Computed values

With self-consistent phonons (a learned potential corrected by r2SCAN+U, on DFT's structure as the potential relaxed it when warm), we obtain for Ag1 Nb1 O6 W1 (F-43m, no. 216) (temperature: 600) a lowest static mode frequency ω_min of the superlattice at 600 K, calculated by SCPH using an interatomic potential corrected to r²SCAN+U of 11 cm⁻¹, a SCPH static frequency of the lowest cell-doubling mode at 600 K with a machine-learned potential corrected to r2SCAN+U of 11 cm⁻¹, a static ω(Γ) of the lowest optical branch (SCPH, 600 K, r2SCAN+U-corrected MLIP) of 26 cm⁻¹, an anharmonicity measure σ at 600 K from SCPH with an r2SCAN+U-corrected potential of 0.62, a vibrational free energy F_vib at 600 K from SCPH with an r2SCAN+U-corrected potential of -82.6 meV atom⁻¹ and a phonon entropy Sph(600 K) within SCPH (MLFF corrected to r2SCAN+U) of 343.8 J/(mol K).